crystal  symmetry  method  result
VWCN  Amm2  r²SCAN+SOC  cell volume (Z = 4) 152.8 Å³
LiEu3(SO4)4  Pm  r²SCAN  cell volume 295.9 Å³; number of formula units Z 1